Simulation summary

Cd2V2O7 (C2/m) | r²SCAN | net magnetic moment: 0.00 μB/formula unit
PtCrCs4F12 (No. 166) | PBE (remark: another spin order may be lower) | net moment m per formula unit: 2.00 μ_B